Calculations on tantalum iron phosphide (TaFeP2) (Pnma, orthorhombic) with r2SCAN yield a density of states at the Fermi level with spin-orbit coupling of 0.41 per eV per atom and a cohesive energy per atom with spin-orbit coupling (SOC) of 5.36 eV atom⁻¹.
With HSE06, we obtain for a Co dopant on an In site (CoIn) in ordered In0.2Al0.8Sb (Imm2, orthorhombic) (remark: further charges may be stable) a (-/2-) CTL above the VBM of 1.54 eV and a (-/2-) CTL below the CBM of 0.07 eV.
With AM05, we obtain for Hf substituting for Ca in orthorhombic CaZrO3 (Pnma) (1 in 8) (remark: doubtful: it includes the strain energy of another functional's geometry) a substitutional energy of 3.08 eV.
With r²SCAN+rVV10, we obtain for Ba2TiSe4 (P21/m) a mean Ba Bader volume of 27.9 Å3, a mean Ti Bader volume of 10.8 Å3 and a mean Se Bader volume of 37.6 Å3.
With HSE06, we obtain for In2CrGeSe6 (C2/c, monoclinic) a calculated minimum direct band gap of 0.47 eV.
With r²SCAN+D3(BJ), we obtain for a Bi dopant on a S site (Bi_S) (site 2 of 3) in MoVS3Se (Pmm2, orthorhombic) (1 of 12 replaced) a lattice constant a of 3.195 Å, a lattice constant b of 12.50 Å, a lattice constant c of 5.538 Å, an average bond length at the dopant site (3 nearest neighbors) of 2.968 Å and a relative variation of the volume per atom of 2.000 %.
With r²SCAN+rVV10, we obtain for lanthanum uranium selenide (La2U2Se9) (Pmma, orthorhombic) a real dielectric function ε_1(633 nm) of 4.7 and an imaginary part of the dielectric function at 633 nm of 5.4.
Calculations on the Ti-Pd compound TiPd5 (Cmmm, orthorhombic) with r2SCAN yield a theoretical density of 10.81 g/cc, an energy relative to competing phases of -14 meV atom⁻¹, a cohesive energy per atom of 4.69 eV atom⁻¹ and a density of states at the Fermi level of 0.47 per eV per atom.